First-principles data

Compound	Symmetry	System	Method	Remark	Result
Ag2MoS4	I-42m	-	r2SCAN meta-GGA	-	enthalpy of formation -0.37 eV per atom
C18H22N4O8	P-1	-	r2SCAN+rVV10	-	valence-band separation E_v1 − E_v2 0.01 eV
Ti4VGa5	P4/mmm	-	r2SCAN + spin-orbit coupling	-	V orbital magnetic moment (spin quantization axis along c) -0.024 μB; orbital magnetic moment of vanadium with spins along the a axis -0.021 μB
CaPuO4	R-3m	-	r2SCAN meta-GGA	-	net magnetization 0.33 μB/atom
Rb2TiBr5Cl	I4mm	-	r2SCAN + spin-orbit coupling	-	VB spin splitting 0.00 meV; conduction-electron spin splitting 0.00 meV
MoIr2Zn2	Cmmm	-	r2SCAN meta-GGA	elastically unstable	stiffness coefficient c44 -55.3 GPa; stiffness coefficient c55 92.5 GPa; stiffness coefficient c66 106 GPa
Ba4CoTaO8	Cmmm	-	HSE06 hybrid DFT	-	calculated minimum direct band gap 3.16 eV; calculated E_g (with SOC) 3.08 eV
Y2Ni2Zn3	C2/m	-	r2SCAN meta-GGA	-	avg. Bader charge (Y) 1.56 e; avg. Bader charge (Ni) -0.98 e; avg. Bader charge (Zn) -0.38 e
AgCuF4	I4/mcm	-	r2SCAN meta-GGA	-	in-plane (ab) hole effective mass 3.4 m_e; m_h* along c 9.0 m_e
CrCo7	P-6m2	-	r2SCAN meta-GGA	-	bulk elastic modulus 199 GPa
amorphous As27Ge5Se68	-	-	r2SCAN+rVV10	a learned potential made the glass	density ρ 4.314 g/cm3; modulus of elasticity 14.073 GPa; average number of nearest neighbors per atom 2.373; average distance between bonded atoms 2.408 angstrom; E_form -0.042 eV per atom
Mn2Sb3	R-3c	-	r2SCAN meta-GGA	-	Sb quadrupolar coupling constant C_Q (absolute value) 318 MHz; highest Sb NQR frequency 94.0 MHz
NiAl(110) in contact with Ta-terminated Ta2N(10−11)	-	-	r2SCAN+rVV10	-	W_sep 4.04 J/m2; W_adh (upper limit 2 × metal surface energy) 4.00 J/m2; θ_c 0 deg; interface spacing 1.70 angstrom
Ga3Sn4	C2/m	-	r2SCAN meta-GGA	-	perceptual lightness L* 97; CIELAB red-green coordinate a* 0.00; b* 0.00; chroma C* 0.00
C14H20CuF12N2O2	P2/c	at p = 1.5 GPa	rev-vdW-DF2+U	-	net magnetization 0.02 μB/atom
SnZrO3	R-3	neutral Sn vacancy, 40-atom cell, from the pure elements	optB86b-vdW	doubtful: it includes the strain energy of another functional's geometry	formation enthalpy 4.04 eV
CePt4In	F-43m	-	r2SCAN meta-GGA	-	partial DOS of Ce 5d states at E_F per eV and Ce atom 0.39; partial DOS of Ce 4f states at E_F per eV and Ce atom 2.02; partial DOS of Pt 5d states at E_F per eV and Pt atom 0.29; partial DOS of In 5s states at E_F per eV and In atom 0.014; partial DOS of In 5p states at E_F per eV and In atom 0.78
HfCo4Ga	F-43m	-	r2SCAN meta-GGA	-	spectral reflectance R(λ) at 450 nm 54 %; spectral reflectance R(λ) at 550 nm 59 %; spectral reflectance R(λ) at 633 nm 63 %; spectral reflectance R(λ) at 650 nm 62 %
LaNpBr6	P-6	-	r2SCAN+U	-	net magnetization 0.50 μB/atom
Zn2SnSiAs4	I-42m	-	r2SCAN meta-GGA	-	As c-axis RMS displacement at 298 K 0.087 angstrom; rms thermal displacement of As atoms normal to the c axis at 298 K 0.090 angstrom
BaH4I2O10·2H2O	C2/c	-	r2SCAN meta-GGA	-	K/G 2.41; v_l 4.04 km s⁻¹; shear wave velocity 2.09 km s⁻¹; average speed of sound 2.34 km s⁻¹; Debye temperature θ_D 318 K; minimal lattice thermal conductivity (k_min) 0.96 W m-1 K-1
Y3Si2N3O4	I-4m2	-	DFT (PBEsol)	-	bulk elastic modulus 224 GPa
FePd14Al	P4/mmm	-	r2SCAN meta-GGA	-	d_NN(Fe–Pd) 2.70 angstrom; d_NN(Pd–Al) 2.70 angstrom; nearest-neighbour Pd–Pd distance 2.70 angstrom
alpha-zinc pyrovanadate	-	nitrogen atom occupying an oxygen lattice site (N(O)), Wyckoff position 8f (0.22, 0.27, 0.36)	r2SCAN with HSE06 band edges	-	ε(+1/0) − E_v 1.04 eV; E_c − ε(+1/0) 3.00 eV; ε(0/-1) − E_v 1.93 eV; E_c − ε(0/-1) 2.11 eV
Sr2NiAuP2	P-6m2	-	r2SCAN meta-GGA	-	ε_1 at 633 nm 5.0; optical dielectric constant (imaginary part, 633 nm) 7.8
Sc6SbO12	R-3	-	r2SCAN meta-GGA	-	single-axis rms displacement u_rms (Sc, 298 K) 0.079 angstrom; single-axis rms displacement u_rms (Sb, 298 K) 0.055 angstrom; single-axis rms displacement u_rms (O, 298 K) 0.084 angstrom
HgN3	P21/c	-	HSE06 hybrid DFT	-	calculated E_gap 3.13 eV
LiHg2GaS4	Pmn21	-	r2SCAN meta-GGA	-	net magnetization 0.00 μB/atom
Zr2O	Pbcn	(012) surface	r2SCAN meta-GGA	-	γ_surf 1.96 J/m2
CeHI2	R3m	-	HSE06+D3(BJ)	-	net magnetization 0.25 μB/atom
CuCrTaS4	Imma	-	r2SCAN meta-GGA	-	elastic shear modulus 43.0 GPa; modulus of elasticity 113 GPa; Poisson's ratio (μ) 0.32; density ρ 5.69 g/cm3; B 102 GPa; universal anisotropy index A^U 0.07
Rb2MnBr2Cl2	Cmm2	m/n superlattice, m = 2, n = 2	DFT (PBEsol)	not the ground state	enthalpy of formation -1.53 eV per atom